Computed values

compound, symmetry, method, result
Cu₂CdSiTe₄, No. 39, PET-OMat-S+D3(BJ) (machine-learned potential), unit-cell volume (32 atoms) 877.0 Å³; volume per atom 27.41 Å³
CaIrGaSi, No. 160, PBEsol, unit-cell volume (hexagonal axes) 231.0 Å³; number of atoms in the cell 12; volume per atom 19.25 Å³
Cd2SeTe, R3m, bond-order (force field), unit-cell volume (hexagonal axes) 367.9 Å³; number of formula units Z 3
Cd₈BeTe₉, No. 21, r2SCAN+rVV10, unit-cell volume (Z = 2) 1067 Å³